Calculated properties

We ran MS0 on DyPtSb in F-43m (remark: other calculations of this phase find no net moment) and found that its total magnetic moment per formula unit is 4.92 μB. When monoclinic NaBiO$_{2}$ in C2/c is calculated with DFT-r2SCAN, the total magnetic moment per formula unit is 0.00 μB. When monoclinic PNH$_{3}$Cl$_{3}$ in P2$_{1}$/m is calculated with r2SCAN+D4, the total magnetic moment per formula unit is 0.00 μB. When Cu3AsSe2S2 in C2 is calculated with DFT-HSE06, the total magnetic moment per formula unit is 0.00 μB. When CaC2-type cerium dicarbide is calculated with OFR2, the total magnetic moment per formula unit is 0.00 μB. When tetragonal EuNbO$_{2}$N in P4/mmm is calculated with DFT-r2SCAN, the total magnetic moment per formula unit is 0.00 μB. When hexagonal CsKV$_{2}$Cl$_{6}$ in P$\bar{6}$m2 is calculated with r2SCAN+U, the total magnetic moment per formula unit is 0.00 μB. When monoclinic Tl$_{2}$LuSc$_{5}$Te$_{10}$ in C2/m is calculated with DFT-HSE06, the total magnetic moment per formula unit is 0.00 μB. We ran DFT-PBEsol on CrAl in Pm-3m (remark: not the ground state) and found that its total magnetic moment per formula unit is 2.63 μB. We ran revPBE on tetragonal platinum manganese in P4/mmm (remark: not the ground state) and found that its total magnetic moment per formula unit is 4.28 μB. We ran r2SCAN+rVV10 on Sb2B3N3Te2Br2 in P321 and found that its total magnetic moment per formula unit is 0.00 μB. When triclinic Zn$_{13}$CrO$_{14}$ in P1 is calculated with DFT-PBEsol, the total magnetic moment per formula unit is 0.00 μB. We ran DFT-r2SCAN on CoIr in Pmma and found that its total magnetic moment per formula unit is 0.00 μB. We ran optB86b-vdW on orthorhombic Pd$_{2}$S$_{3}$ in Pmmn and found that its total magnetic moment per formula unit is 0.00 μB. When monoclinic CoRhF$_{5}$ in C2/c is calculated with DFT-r2SCAN (remark: another spin order may be lower), the total magnetic moment per formula unit is 3.00 μB. We ran r2SCAN+U on hexagonal potassium tetrafluoroferrate(III) in P$\bar{6}$m2 and found that its total magnetic moment per formula unit is 0.00 μB. We ran DFT-PBEsol on trigonal Ni$_{7}$Pd$_{2}$ in P$\bar{3}$1m (remark: another spin order may be lower) and found that its total magnetic moment per formula unit is 5.37 μB. When rhombohedral lutetium carbodiimide in R$\bar{3}$c is calculated with DFT-r2SCAN, the total magnetic moment per formula unit is 0.00 μB. We ran DFT-r2SCAN on C15 ScCo$_{2}$ and found that its total magnetic moment per formula unit is 2.10 μB. We ran revPBE+D3 on cubic RbOs$_{2}$O$_{6}$ in Fd$\bar{3}$m and found that its total magnetic moment per formula unit is 0.00 μB. We ran DFT-r2SCAN on hexagonal Sr$_{2}$Ca$_{3}$Pb$_{3}$ in P6$_{3}$/mcm and found that its total magnetic moment per formula unit is 0.00 μB. We ran DFT-r2SCAN on Ti2Zn3Sn in Pm and found that its total magnetic moment per formula unit is 0.00 μB. When orthorhombic CrAl$_{2}$N$_{3}$ in Pmmn is calculated with DFT-PBEsol (remark: not the ground state), the total magnetic moment per formula unit is 2.38 μB. When tetragonal AgAl$_{3}$As$_{2}$Se$_{2}$ in P$\bar{4}$m2 is calculated with DFT-r2SCAN, the total magnetic moment per formula unit is 0.00 μB.